Q: What does PET-OMat-S (machine-learned potential) give for MnB (manganese monoboride) in Cmcm, #63?
A: The unit-cell volume (8 atoms) is 66.55 Å³.

Q: What does PET-OMat-S (machine-learned potential) give for SiSn in Imm2?
A: The unit-cell volume is 333.3 Å³ and the number of formula units Z is 6.

Task: estimate the PBEsol result for CsRbLi2S2 in P4mm.
Answer: unit-cell volume 144.0 Å³, number of formula units Z 1 and volume per atom 24.01 Å³

Q: What does PBEsol give for InPtSn in P-4m2, #115?
A: The unit-cell volume is 262.8 Å³ and the number of atoms in the cell is 12.

Task: estimate the r2SCAN result for Pd2IrS2 in Ibam.
Answer: unit-cell volume 313.8 Å³ and number of atoms in the cell 20

Q: What does HSE06 give for BaO4SnSr in Cmcm, #63?
A: The unit-cell volume is 437.1 Å³, the number of formula units Z is 4 and the volume per atom is 15.61 Å³.

Q: What does HSE06+D3 give for LaBi2Te2I5 in C2/m?
A: The unit-cell volume is 1471 Å³ and the number of atoms in the cell is 40.

Task: estimate the rVV10 result for CdCl2 (cadmium chloride) in R-3m, #166.
Answer: unit-cell volume (hexagonal axes, 18 atoms) 453.3 Å³

Q: What does r2SCAN give for CaPt3Zr2 in P4/mmm, #123?
A: The unit-cell volume (6 atoms) is 120.6 Å³.

Q: What does r2SCAN give for As4Li4Mg3Zn in P-43m, #215?
A: The unit-cell volume is 226.7 Å³, the number of atoms in the cell is 12 and the volume per atom is 18.89 Å³.

Task: estimate the r2SCAN result for RhRuZr4 in P4/mmm, #123.
Answer: unit-cell volume 114.9 Å³ and number of atoms in the cell 6

Task: estimate the r2SCAN+D3(BJ) result for TeO2 in P42/mbc.
Answer: unit-cell volume (24 atoms) 388.3 Å³

Task: estimate the rev-vdW-DF2 result for 1T-CrTe2 in P-3m1.
Answer: unit-cell volume 75.54 Å³ and number of atoms in the cell 3

Q: What does SCAN give for ZrFeRhGa in F-43m?
A: The unit-cell volume (Z = 4) is 231.9 Å³ and the volume per atom is 14.49 Å³.

Q: What does r2SCAN give for Ge2Nb2V in P4/mbm, #127?
A: The unit-cell volume (Z = 2) is 159.9 Å³.

Task: estimate the MACE-MPA-0 (machine-learned potential) result for Nb2SbTa in Ama2, #40.
Answer: unit-cell volume 299.0 Å³, number of atoms in the cell 16 and volume per atom 18.69 Å³

Task: estimate the r2SCAN result for RuSeSi in P21/c, #14.
Answer: unit-cell volume 197.4 Å³, number of formula units Z 4 and volume per atom 16.45 Å³

Task: estimate the PBEsol result for AlPt in P4/mmm.
Answer: unit-cell volume (Z = 1) 28.66 Å³ and volume per atom 14.33 Å³

Task: estimate the r2SCAN result for NpO(PO4) in Pnma.
Answer: unit-cell volume (28 atoms) 413.3 Å³

Q: What does r2SCAN give for Ag3CsF12K4 in Im-3, #204?
A: The unit-cell volume is 760.8 Å³ and the number of formula units Z is 2.

Q: What does r2SCAN give for AlO5ScTi in P-1, #2?
A: The unit-cell volume is 166.2 Å³ and the number of atoms in the cell is 16.

Q: What does MACE-MPA-0 (machine-learned potential) give for BaMnNiP2 in I-4m2?
A: The unit-cell volume (10 atoms) is 185.9 Å³.

Task: estimate the vdW-DF2 result for NaTlHg2Sb2 in P-3m1.
Answer: unit-cell volume 207.2 Å³ and number of atoms in the cell 6

Task: estimate the PET-OMat-S (machine-learned potential) result for Cr5Nb in Cmmm, #65.
Answer: unit-cell volume 152.8 Å³, number of atoms in the cell 12 and volume per atom 12.73 Å³

Task: estimate the r2SCAN result for BiCs2PSr2 in P4mm, #99.
Answer: unit-cell volume (6 atoms) 267.7 Å³ and volume per atom 44.62 Å³

Q: What does r2SCAN+rVV10 give for SbYZr in I4/mmm, #139?
A: The unit-cell volume is 301.9 Å³ and the number of formula units Z is 4.

Task: estimate the r2SCAN+U+rVV10 result for Sr4Mn2NCl9 in P-421m.
Answer: unit-cell volume 815.7 Å³, number of formula units Z 2 and volume per atom 25.49 Å³

Task: estimate the PBEsol result for Li2PtH6 (lithium hexahydridoplatinate(IV)) in Fm-3m, #225.
Answer: unit-cell volume (Z = 4) 288.4 Å³ and volume per atom 8.010 Å³

Q: What does r2SCAN+rVV10 give for Ag2SnSe3 in Cc?
A: The unit-cell volume is 619.7 Å³ and the number of formula units Z is 4.

Task: estimate the PBEsol result for FeMnNi3Pd3 in P-4m2, #115.
Answer: unit-cell volume (Z = 1) 100.3 Å³

Q: What does HSE06 give for At2Cl2Cs2Pb in I4/mmm, #139?
A: The unit-cell volume is 649.6 Å³ and the number of atoms in the cell is 14.

Task: estimate the optB88-vdW result for C2NbSi2Ti3 in Pmm2, #25.
Answer: unit-cell volume 112.5 Å³, number of formula units Z 1 and volume per atom 14.06 Å³